{"compound": "VIr2Se6", "space_group": "C2/m", "method": "SevenNet-0 (machine-learned potential)", "unit-cell volume [Å³]": 355.3, "number of atoms in the cell": 18}
{"compound": "MgScAu2Si2", "space_group": "P-6m2, hexagonal", "method": "GGA-PBEsol", "unit cell volume (Z = 1) [Å³]": 103.0, "volume per atom [Å³]": 17.16}
{"compound": "Ru3OsGa4Al4", "space_group": "C2", "method": "r²SCAN", "volume of the unit cell [Å³]": 331.9, "number of formula units Z": 2, "volume per atom [Å³]": 13.83}
{"compound": "TiPtRhZn", "space_group": "I-4m2, tetragonal", "method": "GGA-PBEsol", "unit cell volume [Å³]": 112.4, "number of formula units Z": 2, "volume per atom [Å³]": 14.05}